DFT results

Calculations on the (11-20) surface of Ba3GdInS6 [R-3c] (ending in 2 Ba over 2 S) with r²SCAN+rVV10 yield an energy separation of unfilled surface states below the conduction-band bottom of 0.13 eV and a directionally averaged tensile surface stress of 0.3 N/m.